Computed values

Crystal & Space group & Theory & Result \\
\hline
Mo$_{13}$V$_2$ & P-1, #2 & r2SCAN & shortest V–Mo distance 2.68 Å; Mo–Mo nearest-neighbor distance 2.69 Å \\
Mg$_2$Y$_3$La & P4/mmm, #123 & r2SCAN & electric field gradient V$_{zz}$ at La -5.53 ×10²¹ V/m²; La-site field-gradient asymmetry parameter 0.00; size of the La NMR quadrupolar coupling C$_Q$ 27.5 MHz; highest-frequency La NQR line 5.90 MHz; Mg-site field-gradient asymmetry parameter 0.00 \\